Crystal, Symmetry, System, Functional, Electronic density of states near the Fermi level (within about 0.4 eV) [states/eV per atom]
Ca2Pd3Bi, R-3m, "neutral Pd-on-Bi antisite, 24-atom cell", hybrid DFT (HSE06), 0.310